- PbBi8Se in Imm2: r²SCAN+rVV10 magnetic moment 0.00 μB per formula unit